First-principles data

With r2SCAN+rVV10, we obtain for monoclinic Ag2Tl2TeS (P21/m) a bulk modulus B of 48 GPa.
With DFT-PBEsol, we obtain for Si2GeSn (P-4m2) a bulk modulus B of 70 GPa.
Calculations on hexagonal BeCo3ZrB (P6/mmm) (spin-paired calculation) with DFT-r2SCAN yield a bulk modulus B of 216 GPa.
Calculations on rhombohedral Sn2CuYLi4 (R3m) with DFT-r2SCAN yield a bulk modulus B of 51 GPa.